First-principles data

Task: estimate the DFT-r2SCAN result for tetragonal CsNaS (P4/nmm) (under an applied pressure of 1.5 GPa).
Answer: electron effective mass m* 0.61 m0